Compound; Symmetry; Theory; DOS near E_F (about ±0.4 eV) [states/eV per atom]
Hf3Zr3In; P63/m; MS-PBEl; 1.017